Simulation summary

| Formula | Space group | experimental value | Theory | Remark | Bulk over shear modulus | Longitudinal sound speed [km/s] | Transverse sound speed [km/s] | Mean sound speed [km/s] | Debye temperature [K] | Minimum lattice thermal conductivity [W/(m K)] |
|---|---|---|---|---|---|---|---|---|---|---|
| cubic BaO (barium oxide) | #223 | BaO (rock salt, Fm-3m): longitudinal speed of sound 4.489 km/s (280 K, adiabatic, Hill average of single-crystal constants, ultrasonic pulse), transverse speed of sound 2.436 km/s (single crystal, 298 K, Hill average from single-crystal constants, ultrasonic pulse), Debye temperature 297 K (296 K, from elastic constants, Hill average of single-crystal constants) | r2SCAN+rVV10 | - | 7.51 | 3.66 | 1.23 | 1.40 | 131 | 0.34 |
| hexagonal ZnZr4N2S | #187 | - | DFT (r2SCAN) | metallic, and in good metals electrons carry most of the heat | 1.71 | 6.51 | 3.73 | 4.15 | 495 | 1.2 |
| Ba2ZnIn4Ge3 | P-4m2 | - | DFT (r2SCAN) | metallic, and in good metals electrons carry most of the heat | 2.77 | 3.29 | 1.63 | 1.82 | 182 | 0.41 |
| PtO(PO4) | C2/c | - | DFT (r2SCAN) | metallic, and in good metals electrons carry most of the heat | 1.62 | 5.38 | 3.13 | 3.48 | 459 | 1.3 |
| Bi2(SeO3)2(SeO4) | C2/c | - | DFT (r2SCAN) | - | 1.59 | 3.28 | 1.92 | 2.13 | 257 | 0.65 |
| tetragonal Cu6NbVTe8 | #111 | - | r2SCAN+rVV10 | - | 1.59 | 3.31 | 1.94 | 2.15 | 218 | 0.46 |
| tetragonal Sr2YPt4Zn3 | #115 | - | DFT (r2SCAN) | metallic, and in good metals electrons carry most of the heat | 3.31 | 3.55 | 1.65 | 1.86 | 200 | 0.50 |
| cubic ordered In0.75Al0.25Sb | #215 | - | r2SCAN+rVV10 | - | 1.99 | 3.89 | 2.13 | 2.38 | 220 | 0.44 |